HSE06 gives chalcopyrite CuInSe2 a cell volume (Z = 4) of 398.4 Å³.
r2SCAN predicts that orthorhombic intermetallic MnCo2Ni5 (Fmm2) has a cell volume (32 atoms) of 350.4 Å³.
r2SCAN gives orthorhombic hafnium zinc boride (Hf2ZnB2) (Cmmm) a unit cell volume of 129.8 Å³, a number of formula units Z of 2 and a volume per atom of 12.98 Å³.
PBEsol gives monoclinic tungsten ruthenium oxide (WRu3O8) (P2/m) a volume of the conventional unit cell of 127.0 Å³ and a number of atoms in the cell of 12.
PET-MAD-S 1.6 (machine-learned potential) predicts that InBP2 (R3m) has a cell volume V (hexagonal axes, 12 atoms) of 217.9 Å³.
PBE gives trigonal Cd3Hg3S4Se2 (P3m1) a volume of the conventional unit cell (12 atoms) of 333.4 Å³ and a volume per atom of 27.79 Å³.
r2SCAN+rVV10 predicts that trigonal tin zirconium selenide (Sn3ZrSe8) (P-3m1) has a volume of the unit cell of 313.8 Å³, a number of atoms in the cell of 12 and a volume per atom of 26.15 Å³.
r2SCAN predicts that monoclinic Cs2Ag3I2Br3 (C2/m) has a unit cell volume of 720.7 Å³ and a number of atoms in the cell of 20.
LDA predicts that orthorhombic In2BSbAs2 (Imm2) has a conventional cell volume of 288.1 Å³ and a number of formula units Z of 2.
AFQMC predicts that zincblende AlSb has a unit cell volume of 231.1 Å³, a number of atoms in the cell of 8 and a volume per atom of 28.89 Å³.
rVV10 gives monoclinic C3HClS3 (P21/c) a unit-cell volume of 563.1 Å³ and a number of formula units Z of 4.
PBEsol predicts that trigonal Pb3SSeTe (P3m1) has a cell volume V of 224.5 Å³ and a number of atoms in the cell of 6.
PET-OMat-S (machine-learned potential) gives tetragonal intermetallic ZrAuIn2 (P4/mmm) a volume of the unit cell (4 atoms) of 84.05 Å³.
PBEsol gives hexagonal cesium actinium oxide (CsAcO2) (P63/mmc) a cell volume (Z = 2) of 177.2 Å³.
r2SCAN+rVV10 predicts that monoclinic thallium plutonium sulfide (Tl4PuS4) (C2/m) has a volume of the unit cell (Z = 2) of 495.9 Å³.
PBE gives γ-Ge3N4 (Fd-3m) a conventional cell volume of 574.6 Å³, a number of atoms in the cell of 56 and a volume per atom of 10.26 Å³.
r2SCAN predicts that Y(SeO3)Br (Pnma) has a unit cell volume (Z = 4) of 466.1 Å³.
SOGGA gives HfCu (P4/nmm) a unit cell volume of 64.78 Å³ and a number of formula units Z of 2.
MACE-MPA-0 (machine-learned potential) gives tetragonal zinc indium gallium telluride (ZnInGaTe4) (I-4) a unit cell volume (Z = 2) of 465.4 Å³ and a volume per atom of 33.24 Å³.
r2SCAN+rVV10 predicts that tetragonal Bi2O2ICl (P4mm) has a unit cell volume of 129.3 Å³ and a number of formula units Z of 1.
r2SCAN predicts that orthorhombic intermetallic RaBaPt2 (Amm2) has a cell volume V of 245.0 Å³ and a number of atoms in the cell of 8.
PW91 gives L12 NbRh3 a unit cell volume (4 atoms) of 59.27 Å³.
r2SCAN gives rhombohedral scandium chromium sulfide (ScCrS3) (R-3) a cell volume (hexagonal axes, Z = 6) of 572.4 Å³.
PET-OMat-S (machine-learned potential) predicts that cubic palladium silicide (Pd2Si) (Fm-3m) has a volume of the unit cell of 187.8 Å³ and a number of atoms in the cell of 12.
HSE06 predicts that tetragonal As2O5 has a unit cell volume (Z = 4) of 343.0 Å³ and a volume per atom of 12.25 Å³.
r2SCAN gives rhombohedral intermetallic MgIr4Ga3 (R-3m) a volume of the conventional unit cell (hexagonal axes, 24 atoms) of 333.8 Å³ and a volume per atom of 13.91 Å³.
PBE predicts that tetragonal magnesium yttrium germanide (MgY2Ge2) (P4/mbm) has a cell volume V of 228.5 Å³ and a number of formula units Z of 2.
GAM predicts that tetragonal Ba2Pb2P2O (I4/mmm) has a cell volume of 416.8 Å³ and a number of formula units Z of 2.
SevenNet-0 (machine-learned potential) gives trigonal lanthanum yttrium oxide (LaYO3) (P3m1) a unit-cell volume of 76.50 Å³ and a number of atoms in the cell of 5.
r2SCAN gives trigonal lanthanum copper selenide (LaCuSe2) (P3m1) a cell volume V of 102.3 Å³ and a number of formula units Z of 1.
r2SCAN predicts that trigonal Cd6S4SeTe (P3m1) has a cell volume of 330.3 Å³ and a number of formula units Z of 1.
r2SCAN+rVV10 predicts that YAl2InN4 (P2/m) has a cell volume V (8 atoms) of 86.74 Å³.